(BF3)(PF3) (space group P2_1) | r²SCAN+rVV10 | D_calc 2.30 g/cm³ | energy relative to competing phases 21 meV atom⁻¹ | E_coh per atom 4.65 eV per atom
Al8C3N4 (space group R-3m) | r²SCAN+SOC (remark: The undoped crystal's own electrons and holes change the coefficient by 10 μV/K or more up to 10²¹ per cm³ at 300 K, up to 10²¹ at 600 K and up to 10²¹ at 900 K, and the second set's often at heavier doping and lower temperature too. Those values, of which some even have their sign reversed, hang on the overlap, and on giving electrons and holes the same relaxation time. r2SCAN can close a real gap. HSE06 gives these bands no gap) | conductivity-to-relaxation-time ratio (undoped, a direction, 300 K) 120 ×10¹⁸ per Ω m s | conductivity-to-relaxation-time ratio (undoped, a direction, 600 K) 110 ×10¹⁸ per Ω m s | conductivity-to-relaxation-time ratio (undoped, a direction, 900 K) 120 ×10¹⁸ per Ω m s
ordered Hf0.5Ti0.5TaGe(100) surface (space group I4mm), 7.6 Å thick | hybrid DFT (HSE06) | density of electronic states g(E) within roughly 0.2 eV on either side of the Fermi level 0.738 states/eV per atom
LiGa(NH2)4 (space group P2_1) | r²SCAN+rVV10 | formation energy per atom -0.48 eV per atom
Rb2MgZnF6 (space group Fm-3m), on the lattice of Rb2MgCdF6 | HSE06+BSE | binding energy E_bind of the lowest momentum-direct exciton 2.170 eV | lowest bright exciton energy 6.242 eV | refractive index at 589 nm including excitonic effects 1.551
Zr2As3Se (space group P4mm) | DFT (r2SCAN) | density of states at the Fermi energy 0.20 per eV per atom
Cs3Sc2PuTe6 (space group C2/m) | r²SCAN+rVV10 | electron effective mass along a 6.5 m_e | electron effective mass along b 11 m_e
SrMg3(P2O7)2 (space group P2_1/c), at a temperature of 300 K | DFT (r2SCAN) | force from third-order IFCs as % of that from second-order IFCs at classical thermal displacements 13 | percent of heat-carrying phonon scattering due to four-phonon processes 5 | percent of lattice heat conduction due to interband phonon tunneling 14